- Au5Bi2 (space group C2/m): r2SCAN energy above the convex hull 59 meV per atom, cohesive energy Ec 3.04 eV per atom, Fermi-level density of states 0.33 per eV per atom, bare linear specific-heat coefficient γb 5.46 mJ/(mol K²), ρ 15.35 g cm⁻³, spin-orbit-corrected formation energy per atom 0.099 eV per atom
- La2Pd4Ga5 (space group Fmmm): r2SCAN energy above the convex hull 42 meV per atom, cohesive energy Ec 4.30 eV per atom, Fermi-level density of states 0.34 per eV per atom, bare linear specific-heat coefficient γb 8.7 mJ/(mol K²), ρ 8.25 g cm⁻³